RbLiGa2S4 [No. 82] (+2% (100) biaxial strain) was studied in HSE, where its lowest Γ-point phonon frequency excluding acoustic modes (imaginary reported as negative) equals -36.93 1/cm.